Calculated properties

- Sr3Fe3O8 [Cmmm]: r2SCAN meta-GGA net magnetic moment μ 0.00 μB/atom